At the DFT-r2SCAN level, Ge₂SiSr₂ in P4₁2₁2 shows a volume of 27.9 Å³ per atom. At the r2SCAN+U level, GaO₅Sr₂Y in Cc shows a magnetic moment of 0.00 μB per atom.